[SCAN+rVV10] ZnTa2SO5 (Pm), far pair: calculated widest gap near the Fermi level = 2.448 eV, calculated gap between filled and empty levels = 2.448 eV
[HSE06] β-cristobalite SiO2 (I-42d), Ir substituting for Si, 6.25% Ir: calculated widest gap near the Fermi level = 2.838 eV, calculated gap between filled and empty levels = 2.838 eV, net spin moment of the cell = 3 μB, largest spin moment on one atom = 1.502 μB; vs experimental value: undoped SiO2 (quartz, P3121): band gap 9.0 eV (approximate)